Calculated properties

compound & symmetry & theory & cell efficiency under the laser at 638 nm [%] & fill factor under the laser at 638 nm [%] & short-circuit current per watt under the laser at 638 nm [mA/W] & open-circuit voltage under the laser at 638 nm [V] \\
\hline
Cu10In4Ga5AlS20 & I-4 & a photovoltaic cell's simulation (drift-diffusion, with HSE06's gap and AMSET on r2SCAN's bands) & 54.9 & 81 & 502 & 1.35 \\
stannite CuZn$_{2}$InSe$_{4}$ & - & a photovoltaic cell's simulation (drift-diffusion, with HSE06's gap and AMSET on r2SCAN's bands) & 43.3 & 83 & 504 & 1.04 \\